First-principles data

r2SCAN predicts that the cubic SrCa$_{3}$F$_{8}$ (111) surface (Pm$\bar{3}$m) (terminated by 4 F, with SrCa$_{3}$ beneath) has a filled surface-state level above E$_{v}$ of 0.19 eV, a lowest empty surface level below the bottom of the conduction band of 0.18 eV and a tensile surface stress τ averaged over in-plane directions of 1.6 N/m.
r2SCAN gives the monoclinic Gd$_{2}$SiO$_{5}$ (10$\bar{1}$) surface (P2$_{1}$/c) (O-terminated, with 2 O beneath) a filled surface-state level above E$_{v}$ of 0.36 eV, a lowest empty surface level below the bottom of the conduction band of 0.27 eV and a tensile surface stress τ averaged over in-plane directions of 1.8 N/m.
r2SCAN predicts that the rhombohedral CaAl$_{2}$O(BO$_{3}$)$_{2}$ (0001) surface (R$\bar{3}$c) (terminated by half a layer of Ca, with O$_{3}$B beneath) has a filled surface-state level above E$_{v}$ of 0.35 eV, a lowest empty surface level below the bottom of the conduction band of 1.00 eV and a tensile surface stress τ averaged over in-plane directions of -1.9 N/m.
r²SCAN+rVV10 predicts that the γ-In$_{2}$Se$_{3}$ (11$\bar{2}$0) surface (P6$_{1}$) (Se-terminated, with Se and In$_{6}$Se$_{6}$ beneath) has a filled surface-state level above E$_{v}$ of 0.22 eV and a tensile surface stress τ averaged over in-plane directions of 0.2 N/m.
r2SCAN predicts that the (010) surface of rankinite (Ca$_{3}$Si$_{2}$O$_{7}$) (Ca-terminated, with Ca, Ca and 3 O beneath) has a filled surface-state level above E$_{v}$ of 0.27 eV, a lowest empty surface level below the bottom of the conduction band of 0.51 eV and a tensile surface stress τ averaged over in-plane directions of -0.2 N/m.
r2SCAN gives the hexagonal LaSeF (10$\bar{1}$1) surface (P6$_{3}$/mmc) (terminated by half a layer of Se, with F beneath) a filled surface-state level above E$_{v}$ of 0.20 eV and a tensile surface stress τ averaged over in-plane directions of 1.9 N/m.
r²SCAN+U predicts that the monoclinic YCo$_{3}$O$_{6}$ (010) surface (C2/m) (CoO$_{2}$-terminated, with YCoO$_{2}$ beneath) has a filled surface-state level above E$_{v}$ of 0.58 eV, a lowest empty surface level below the bottom of the conduction band of 0.86 eV and a tensile surface stress τ averaged over in-plane directions of -0.9 N/m.
r2SCAN predicts that the (110) surface of ThO2 (Fm-3m) (ending in half a plane of ThO2 over ThO2) has a filled surface-state level above E$_{v}$ of 0.19 eV, a lowest empty surface level below the bottom of the conduction band of 0.55 eV and a tensile surface stress τ averaged over in-plane directions of 1.8 N/m.
r2SCAN gives the (10-1) surface of BiMgVO5 (P21/c) (ending in half a plane of O over half a plane of O, O, BiMg, O, V, 2 O, V, O, BiMg, O, 2 O, 2 O and O) a filled surface-state level above E$_{v}$ of 0.14 eV, a lowest empty surface level below the bottom of the conduction band of 0.11 eV and a tensile surface stress τ averaged over in-plane directions of 0.6 N/m.
r²SCAN+rVV10 gives the (101) surface of MgHg3Se4 (I-42m) (ending in half a plane of Hg over Se and Hg) a filled surface-state level above E$_{v}$ of 0.39 eV and a tensile surface stress τ averaged over in-plane directions of 0.1 N/m.
r2SCAN predicts that the orthorhombic La$_{3}$BiO$_{7}$ (001) surface (Cmcm) (terminated by half a layer of LaBi, with 2 O beneath) has a filled surface-state level above E$_{v}$ of 0.72 eV and a tensile surface stress τ averaged over in-plane directions of 0.4 N/m.
r2SCAN gives the tetragonal Cs$_{2}$SrV$_{4}$O$_{12}$ (001) surface (P4/mmm) (terminated by half a layer of Cs$_{2}$Sr, with 4 O beneath) a filled surface-state level above E$_{v}$ of 0.56 eV and a tensile surface stress τ averaged over in-plane directions of -1.2 N/m.